Simulation summary

r2SCAN predicts that Ce2CrNiS5 in Cmc21, orthorhombic has a ΔH_f of -1.63 eV per atom.
PBEsol predicts that AlKO4Si in I-4, tetragonal (+3.6% biaxial strain in the (110) plane) has a lowest zone-centre optic mode frequency (negative when imaginary) of 64.07 1/cm, a direction-averaged optical dielectric constant of 2.350 and a direction-averaged n(0) of 1.533. Experiment gives unstrained AlKO4Si (kalsilite, P63) a refractive index of 1.542 (at 589 nm).
r2SCAN gives Nb2MoOs in Fm-3m a net magnetic moment μ of 0.00 Bohr magnetons per atom.
Meep, on r²SCAN with the gap of HSE06 gives MgIn2SnN4 in Pmn21 (gap: HSE06, wavelength: 193, period: 100, width: 30, height: 150) a wire-grid polarisation extinction ratio for 193 nm light of 52.0 dB and a transmittance of the wire-grid polariser at a wavelength of 193 nm of 28 %.
r2SCAN predicts that Mn in R3c, rhombohedral has a ΔH_f of 0.06 eV per atom. In the lab, Mn (β, P4332) shows a formation enthalpy of 2 kJ/mol (298 K).
r2SCAN gives Ca8Ir2Cu in Cm a calcium 3d density of states at the Fermi energy per eV per calcium atom of 0.33, an iridium 5d density of states at the Fermi energy per eV per iridium atom of 0.18 and a copper 3d density of states at the Fermi energy per eV per copper atom of 0.039.
r²SCAN+U gives YScCr2O8 in F222 a Curie temperature of 52 K, a T_MF of 73 K, a Weiss temperature θ_W of 73 K, a spin wave (SW) bandwidth W_SW of 70 meV, a spin-wave stiffness coefficient of 105 meV Å² and an A_ex of 0.57 pJ/m.
GFN1-xTB (tight binding) gives 413 MAX phase AlN3Ti4 (-2.4% biaxial strain in the (0001) plane) a ΔE vs. the undeformed cell of 14.38 meV per atom and an average in-plane stress (tensile positive) of -9.800 GPa.